Computed values

compound & space group & theory & result \\
\hline
Hf3Ru3SiP2 & #189 & r2SCAN meta-GGA & number of 3p electrons per phosphorus atom in filled states 3.6; E_F-referenced center of mass of the occupied P 3p partial DOS -5.26 eV \\
Sr4Rh & #43 & r2SCAN meta-GGA & number of 4d electrons per rhodium atom in filled states 9.2; E_F-referenced center of mass of the occupied Rh 4d partial DOS -1.70 eV \\
GdICl2 & #12 & r²SCAN+rVV10 & number of 5d electrons per gadolinium atom in filled states 1.7; number of 4f electrons per gadolinium atom in filled states 7.1; gadolinium 4f band centre (filled states only, valence band top at zero) -3.98 eV; number of 5p electrons per iodine atom in filled states 5.3; iodine 5p band centre (filled states only, valence band top at zero) -0.69 eV; number of 3p electrons per chlorine atom in filled states 5.4 \\